Computed values

## tetragonal Lu<sub>4</sub>NbV<sub>3</sub>Si<sub>4</sub> (#121)
PBEsol results
volume of the unit cell (Z = 2): 426.3 Å³
volume per atom: 17.76 Å³

## orthorhombic HgCd<sub>3</sub>S<sub>4</sub> (#38)
PET-MAD-S 1.6+D3(BJ) (machine-learned potential) results
volume of the unit cell: 402.8 Å³
number of formula units Z: 2

## TiCo4Al3 (P4/mmm)
PBEsol results
volume of the unit cell (Z = 1): 92.71 Å³

## monoclinic CdSCl (#11)
PET-OMat-S+D3(BJ) (machine-learned potential) results
volume of the unit cell: 133.8 Å³
number of formula units Z: 2

## Ta10Nb2Ru3 (Cm)
r²SCAN results
volume of the unit cell: 507.9 Å³
number of formula units Z: 2

## orthorhombic Li<sub>2</sub>GaInO<sub>4</sub> (#20)
SevenNet-l3i5 (machine-learned potential) results
volume of the unit cell: 412.0 Å³
number of atoms in the cell: 32
volume per atom: 12.87 Å³

## rhombohedral selenium (#166)
MACE-MPA-0+D3(BJ) (machine-learned potential) results
volume of the unit cell (hexagonal axes): 147.6 Å³
number of atoms in the cell: 6

## orthorhombic TaW<sub>3</sub>Si<sub>8</sub> (#47)
SCAN results
volume of the unit cell (Z = 1): 162.3 Å³
volume per atom: 13.53 Å³

## K3SrTlSn3 (Cc)
r²SCAN results
volume of the unit cell: 1204 Å³
number of atoms in the cell: 32
volume per atom: 37.63 Å³

## defect chalcopyrite cadmium indium telluride
r²SCAN results
volume of the unit cell (Z = 2): 509.0 Å³

## Mg2HgCdSe4 (P3m1)
r²SCAN results
volume of the unit cell: 221.9 Å³
number of formula units Z: 1

## hexagonal KBaMo<sub>6</sub>Te<sub>6</sub> (#174)
r²SCAN-L results
volume of the unit cell (14 atoms): 374.5 Å³

## Li2SrGeS4 (I-42m)
r²SCAN results
volume of the unit cell: 336.6 Å³
number of atoms in the cell: 16

## trigonal Li<sub>3</sub>YAs<sub>2</sub> (#164)
PET-OMAD-S (machine-learned potential) results
volume of the unit cell (6 atoms): 102.3 Å³

## monoclinic Cs<sub>2</sub>Hg<sub>3</sub>I<sub>8</sub> (#8)
rVV10 results
volume of the unit cell: 1171 Å³
number of atoms in the cell: 26
volume per atom: 45.02 Å³

## Sc2ZrAs2Se2 (C2/m)
r²SCAN+rVV10 results
volume of the unit cell: 954.7 Å³
number of formula units Z: 6

## ferroelectric sodium nitrite
PBEsol results
volume of the unit cell: 106.1 Å³
number of atoms in the cell: 8

## RbAgPbF6 (P312)
r²SCAN results
volume of the unit cell: 184.7 Å³
number of formula units Z: 1
volume per atom: 20.52 Å³

## rhombohedral lithium tetrafluoroborate (#148)
r²SCAN+rVV10 results
volume of the unit cell (hexagonal axes, Z = 6): 469.1 Å³

## orthorhombic calcium fluoride (#62)
SevenNet-l3i5 (machine-learned potential) results
volume of the unit cell (12 atoms): 154.9 Å³
volume per atom: 12.91 Å³

## Sr3Al2N4 (Pnna)
r²SCAN results
volume of the unit cell (36 atoms): 564.1 Å³
volume per atom: 15.67 Å³

## NiZr2S4 (Cm)
r²SCAN results
volume of the unit cell: 270.9 Å³
number of atoms in the cell: 14

## orthorhombic Mn<sub>15</sub>O<sub>16</sub> (#71)
r²SCAN+U results
volume of the unit cell: 690.7 Å³
number of atoms in the cell: 62

## monoclinic InAlBP<sub>3</sub> (#8)
r²SCAN results
volume of the unit cell: 223.4 Å³
number of formula units Z: 2
volume per atom: 18.61 Å³